| compound | space group | theory | result |
|---|---|---|---|
| Y2SbO5 | P2_1 | r2SCAN+rVV10 | unit-cell volume 868.5 Å³; number of atoms in the cell 64 |
| CdHgS2 | Fdd2 | PBEsol | unit-cell volume 805.0 Å³; number of formula units Z 8 |
| CaTlO6Cl | P312 | LDA | unit-cell volume (9 atoms) 111.0 Å³; volume per atom 12.34 Å³ |
| Nb3Mn2Al3 | Immm | r²SCAN | unit-cell volume (Z = 2) 254.6 Å³ |